Q: What does r²SCAN+U give for Cr₄NiO₈Zn in Cm?
A: The main component V_zz of the EFG tensor at Zn is -0.33 ×10²¹ V/m², the η_Q(Zn) is 0.89, the absolute value of the nuclear quadrupole coupling constant of zinc is 0.980 MHz, the frequency of the uppermost Zn NQR line is 0.264 MHz, the main component V_zz of the EFG tensor at Ni is -6.60 ×10²¹ V/m² and the η_Q(Ni) is 0.20.

Task: estimate the r²SCAN+rVV10 result for Eu3InO in Pm-3m.
Answer: main component V_zz of the EFG tensor at Eu -17.2 ×10²¹ V/m², η_Q(Eu) 0.00, absolute value of the nuclear quadrupole coupling constant of europium 377 MHz, frequency of the uppermost Eu NQR line 113 MHz, main component V_zz of the EFG tensor at In 0.00 ×10²¹ V/m² and main component V_zz of the EFG tensor at O 0.00 ×10²¹ V/m²

Q: What does r²SCAN give for Sc3ZrRu in C2/m?
A: The main component V_zz of the EFG tensor at Zr is 8.44 ×10²¹ V/m², the η_Q(Zr) is 0.55, the absolute value of the nuclear quadrupole coupling constant of zirconium is 35.9 MHz, the frequency of the uppermost Zr NQR line is 10.2 MHz, the main component V_zz of the EFG tensor at Ru is 5.36 ×10²¹ V/m² and the η_Q(Ru) is 0.46.

Q: What does r²SCAN give for MgAu2Al3 in Pmc21?
A: The main component V_zz of the EFG tensor at Mg is 0.83 ×10²¹ V/m², the η_Q(Mg) is 0.21, the absolute value of the nuclear quadrupole coupling constant of magnesium is 4.01 MHz and the frequency of the uppermost Mg NQR line is 1.19 MHz.

Q: What does r²SCAN give for Ag₃Zn in P4/mmm?
A: The main component V_zz of the EFG tensor at Zn is -0.99 ×10²¹ V/m², the η_Q(Zn) is 0.00, the absolute value of the nuclear quadrupole coupling constant of zinc is 2.93 MHz and the frequency of the uppermost Zn NQR line is 0.880 MHz.

Q: What does r²SCAN+U+rVV10 give for Br₆MnPa in R-3?
A: The main component V_zz of the EFG tensor at Mn is -0.108 ×10²¹ V/m², the η_Q(Mn) is 0.00, the absolute value of the nuclear quadrupole coupling constant of manganese is 0.860 MHz, the frequency of the uppermost Mn NQR line is 0.258 MHz, the main component V_zz of the EFG tensor at Br is 16.1 ×10²¹ V/m² and the η_Q(Br) is 0.39.

Task: estimate the r²SCAN result for Al₄Pd₅Ti in P4/mmm.
Answer: main component V_zz of the EFG tensor at Ti 1.02 ×10²¹ V/m², η_Q(Ti) 0.00, absolute value of the nuclear quadrupole coupling constant of titanium 6.11 MHz and frequency of the uppermost Ti NQR line 1.31 MHz

Q: What does r²SCAN+U give for BaCa₂CoF₈ in P2/m?
A: The main component V_zz of the EFG tensor at Ba is -2.03 ×10²¹ V/m², the η_Q(Ba) is 0.68, the absolute value of the nuclear quadrupole coupling constant of barium is 11.6 MHz, the frequency of the uppermost Ba NQR line is 6.22 MHz, the main component V_zz of the EFG tensor at Ca is 1.35 ×10²¹ V/m² and the η_Q(Ca) is 0.80.

Task: estimate the r²SCAN result for Y2Co2B2CN in P4mm.
Answer: main component V_zz of the EFG tensor at Co 4.33 ×10²¹ V/m², η_Q(Co) 0.09, absolute value of the nuclear quadrupole coupling constant of cobalt 44.0 MHz, frequency of the uppermost Co NQR line 9.41 MHz, main component V_zz of the EFG tensor at C -0.99 ×10²¹ V/m² and η_Q(C) 0.00

Q: What does r²SCAN give for calcium metavanadate in P-31m?
A: The main component V_zz of the EFG tensor at Ca is -1.22 ×10²¹ V/m², the η_Q(Ca) is 0.00, the absolute value of the nuclear quadrupole coupling constant of calcium is 1.20 MHz, the frequency of the uppermost Ca NQR line is 0.258 MHz, the main component V_zz of the EFG tensor at V is -0.72 ×10²¹ V/m² and the η_Q(V) is 0.00.

Task: estimate the r²SCAN result for Ga₄Rh₅Ta in P4/mmm.
Answer: main component V_zz of the EFG tensor at Ta 2.40 ×10²¹ V/m², η_Q(Ta) 0.00, absolute value of the nuclear quadrupole coupling constant of tantalum 184 MHz and frequency of the uppermost Ta NQR line 39.3 MHz

Task: estimate the r²SCAN result for Ru₂Sc₄Sn₅ in P2/m.
Answer: main component V_zz of the EFG tensor at Ru 6.70 ×10²¹ V/m², η_Q(Ru) 0.28, absolute value of the nuclear quadrupole coupling constant of ruthenium 74.5 MHz and frequency of the uppermost Ru NQR line 22.0 MHz

Q: What does r²SCAN give for Fe₈NbTi₃ in R3m?
A: The main component V_zz of the EFG tensor at Nb is -0.39 ×10²¹ V/m², the η_Q(Nb) is 0.00, the absolute value of the nuclear quadrupole coupling constant of niobium is 2.98 MHz and the frequency of the uppermost Nb NQR line is 0.497 MHz.

Q: What does r²SCAN give for lutetium arsenate in I4₁/amd?
A: The main component V_zz of the EFG tensor at Lu is 2.63 ×10²¹ V/m², the η_Q(Lu) is 0.00, the absolute value of the nuclear quadrupole coupling constant of lutetium is 222 MHz, the frequency of the uppermost Lu NQR line is 47.5 MHz, the main component V_zz of the EFG tensor at As is -3.57 ×10²¹ V/m² and the η_Q(As) is 0.00.

Q: What does r²SCAN give for SrHgAs2O7 in P-1?
A: The main component V_zz of the EFG tensor at Sr is 6.90 ×10²¹ V/m², the η_Q(Sr) is 0.90, the absolute value of the nuclear quadrupole coupling constant of strontium is 50.9 MHz and the frequency of the uppermost Sr NQR line is 7.89 MHz.

Q: What does r²SCAN give for strontium hydroxide bromide in C2/m?
A: The main component V_zz of the EFG tensor at Sr is 6.47 ×10²¹ V/m², the η_Q(Sr) is 0.65, the absolute value of the nuclear quadrupole coupling constant of strontium is 47.7 MHz, the frequency of the uppermost Sr NQR line is 7.67 MHz, the main component V_zz of the EFG tensor at O is 13.1 ×10²¹ V/m² and the η_Q(O) is 0.04.